Simulation summary

With r2SCAN, we obtain for Y2RhIrGa2 (space group Pmc21) a N(E$_F$) with SOC of 0.65 per eV per atom.